Simulation summary

* YNi4Ga2Al [R-3m]: r2SCAN shear modulus 58.7 GPa, modulus of elasticity in tension 153 GPa, lateral contraction ratio ν 0.30, crystallographic density Dx 7.16 g/cm3, bulk modulus 125 GPa, universal anisotropy 0.37
* MoCuAl4 [I4/mmm, tetragonal]: HSE06 calculated Eg 0.00 eV